DFT results

r2SCAN+rVV10 shifted to the HSE06 gap run on RbLuTe₂ [P6₃/mmc] finished: refractive index at long wavelengths = 2.47, electronic permittivity = 6.10, refractive index at 589 nm = 2.71, birefringence at long wavelengths = 0.127, birefringence at 589 nm = 0.210, onset of direct absorption at 1 per μm = 3.08 eV
r2SCAN+rVV10 shifted to the HSE06 gap run on K3La2CeTe6 [C2/m] finished: refractive index at long wavelengths = 2.25, electronic permittivity = 5.06, refractive index at 589 nm = 2.37, birefringence at long wavelengths = 0.124, birefringence at 589 nm = 0.160, onset of direct absorption at 1 per μm = 3.61 eV
r2SCAN+rVV10 shifted to the HSE06 gap run on K₃NaZr₂Te₆ [C2/m] finished: refractive index at long wavelengths = 2.80, electronic permittivity = 7.85, refractive index at 589 nm = 3.56, birefringence at long wavelengths = 0.320, birefringence at 589 nm = 0.270, onset of direct absorption at 1 per μm = 1.85 eV
r2SCAN shifted to the HSE06 gap run on Th₄NpS₁₀ [I4/m] finished: refractive index at long wavelengths = 2.62, electronic permittivity = 6.85, refractive index at 589 nm = 2.81, birefringence at long wavelengths = 0.003, birefringence at 589 nm = 0.011, onset of direct absorption at 1 per μm = 2.45 eV
r2SCAN shifted to the HSE06 gap run on Np2NCl3 [C2/m] finished: refractive index at long wavelengths = 2.25, electronic permittivity = 5.08, refractive index at 589 nm = 2.63, birefringence at long wavelengths = 0.104, birefringence at 589 nm = 0.568, onset of direct absorption at 1 per μm = 1.92 eV
r2SCAN shifted to the HSE06 gap run on LaNpO₂S [P3m1] finished: refractive index at long wavelengths = 2.45, electronic permittivity = 6.01, refractive index at 589 nm = 2.92, birefringence at long wavelengths = 0.073, birefringence at 589 nm = 0.293, onset of direct absorption at 1 per μm = 1.85 eV
r2SCAN+rVV10 shifted to the HSE06 gap run on C₁₁H₉ClN₄OS₂ [P1̄] finished: refractive index at long wavelengths = 1.87, electronic permittivity = 3.50, refractive index at 589 nm = 1.95, birefringence at long wavelengths = 0.513, birefringence at 589 nm = 0.618, Abbe number = 14
r2SCAN shifted to the HSE06 gap run on TlGd(SeO₄)₂ [P3̄m1] finished: refractive index at long wavelengths = 1.71, electronic permittivity = 2.92, refractive index at 589 nm = 1.73, birefringence at long wavelengths = 0.033, birefringence at 589 nm = 0.033, Abbe number = 42
r2SCAN+U shifted to the HSE06 gap run on BaSrCo2O6 [P-6m2] finished: refractive index at long wavelengths = 2.34, electronic permittivity = 5.49, refractive index at 589 nm = 2.52, birefringence at long wavelengths = 0.301, birefringence at 589 nm = 0.393, onset of direct absorption at 1 per μm = 2.86 eV
r2SCAN+rVV10 shifted to the HSE06 gap run on Cs₂CaEuBi₂ [P4̄m2] finished: refractive index at long wavelengths = 2.44, electronic permittivity = 5.94, refractive index at 589 nm = 2.74, birefringence at long wavelengths = 0.019, birefringence at 589 nm = 0.084, onset of direct absorption at 1 per μm = 1.66 eV
r2SCAN shifted to the HSE06 gap run on Cs₂Cu₂CrS₄ [P4₂/mcm] finished: refractive index at long wavelengths = 2.42, electronic permittivity = 5.88, refractive index at 589 nm = 2.41, birefringence at long wavelengths = 0.331, birefringence at 589 nm = 0.092, onset of direct absorption at 1 per μm = 1.82 eV
r2SCAN+U shifted to the HSE06 gap run on Ca8Mn5Ti3O24 [P4/mmm] finished: refractive index at long wavelengths = 2.39, electronic permittivity = 5.72, refractive index at 589 nm = 2.58, birefringence at long wavelengths = 0.024, birefringence at 589 nm = 0.062, onset of direct absorption at 1 per μm = 2.51 eV
r2SCAN+U shifted to the HSE06 gap run on Cs₂AgCeI₆ [Fm3̄m] finished: refractive index at long wavelengths = 1.85, electronic permittivity = 3.43, refractive index at 589 nm = 1.90, Abbe number = 27, onset of direct absorption at 1 per μm = 4.45 eV, calculated onset above band gap = 0.65 eV
r2SCAN+rVV10 shifted to the HSE06 gap run on ZrS₂IBr [P1̄] finished: refractive index at long wavelengths = 2.37, electronic permittivity = 5.60, refractive index at 589 nm = 2.57, birefringence at long wavelengths = 0.130, birefringence at 589 nm = 0.174, onset of direct absorption at 1 per μm = 2.30 eV
r2SCAN+rVV10 shifted to the HSE06 gap run on Bi₂AuF₁₂ [P1̄] finished: refractive index at long wavelengths = 1.81, electronic permittivity = 3.27, refractive index at 589 nm = 2.03, birefringence at long wavelengths = 0.124, birefringence at 589 nm = 0.298, onset of direct absorption at 1 per μm = 2.25 eV
r2SCAN+rVV10 shifted to the HSE06 gap run on Rb₂Tl₂HgBr₆ [C2/m] finished: refractive index at long wavelengths = 1.97, electronic permittivity = 3.88, refractive index at 589 nm = 2.08, birefringence at long wavelengths = 0.059, birefringence at 589 nm = 0.110, Abbe number = 10
r2SCAN+rVV10 shifted to the HSE06 gap run on RbNaPuS₃ [P2₁/m] finished: refractive index at long wavelengths = 2.32, electronic permittivity = 5.36, refractive index at 589 nm = 2.59, birefringence at long wavelengths = 0.336, birefringence at 589 nm = 0.659, onset of direct absorption at 1 per μm = 1.66 eV
r2SCAN+rVV10 shifted to the HSE06 gap run on C₁₀H₁₀CuN₄O₆ [P2₁/c] finished: refractive index at long wavelengths = 1.75, electronic permittivity = 3.06, refractive index at 589 nm = 1.78, birefringence at long wavelengths = 0.350, birefringence at 589 nm = 0.371, Abbe number = 31
r2SCAN shifted to the HSE06 gap+SOC run on Ca₂BiH [P4/nmm] finished: refractive index at long wavelengths = 3.04, electronic permittivity = 9.24, refractive index at 589 nm = 3.90, birefringence at long wavelengths = 0.042, birefringence at 589 nm = 0.041, onset of direct absorption at 1 per μm = 1.50 eV
r2SCAN shifted to the HSE06 gap run on Rb₃NaCu₂F₉ [P3̄m1] finished: refractive index at long wavelengths = 2.32, electronic permittivity = 5.37, birefringence at long wavelengths = 1.471, birefringence at 589 nm = 1.804, onset of direct absorption at 1 per μm = 1.04 eV
r2SCAN shifted to the HSE06 gap+SOC run on Sr₃PbF₈ [I4/mmm] finished: refractive index at long wavelengths = 1.57, electronic permittivity = 2.46, refractive index at 589 nm = 1.58, birefringence at long wavelengths = 0.000, birefringence at 589 nm = 0.000, Abbe number = 53
r2SCAN+rVV10 shifted to the HSE06 gap run on PdBr4Cl [P-1] finished: refractive index at long wavelengths = 2.53, electronic permittivity = 6.42, refractive index at 589 nm = 3.40, birefringence at long wavelengths = 0.484, birefringence at 589 nm = 1.376, onset of direct absorption at 1 per μm = 1.54 eV
r2SCAN shifted to the HSE06 gap run on CaPt₄P₆ [C2/c] finished: refractive index at long wavelengths = 4.03, electronic permittivity = 16.3, refractive index at 589 nm = 4.53, birefringence at long wavelengths = 0.208, birefringence at 589 nm = 0.128, onset of direct absorption at 1 per μm = 0.98 eV
r2SCAN+rVV10 shifted to the HSE06 gap run on Rb₃PmSb₂Te₆ [C2/m] finished: refractive index at long wavelengths = 3.14, electronic permittivity = 9.83, refractive index at 589 nm = 5.04, birefringence at long wavelengths = 0.439, birefringence at 589 nm = 2.268, onset of direct absorption at 1 per μm = 2.07 eV